First-principles data

We ran r2SCAN on Cs3AuBr2 (I4/mmm) and found that its lowest optical phonon frequency at Γ (imaginary shown as negative) is 16.74 cm⁻¹.
We ran r2SCAN+rVV10 shifted to the HSE06 gap on Rb2BeGeSe4 (Fddd) and found that its refractive index at 589 nm for light polarized along a is 2.29, its real part of the refractive index for E ∥ b at 589 nm is 2.15 and its c-axis refractive index at 589 nm is 2.12.
When BaAgCu2F8 (I-4) is calculated with r2SCAN, the minimum copper–fluorine bond distance d_min is 1.79 Å, the minimum silver–fluorine bond distance d_min is 2.35 Å and the minimum barium–fluorine bond distance d_min is 2.73 Å.
When HfNiPb (F-43m) is calculated with PBEsol (remark: doubtful: the gap is so narrow that the bands may be inverted), the mh* (harmonic average over directions) is 0.461 m0.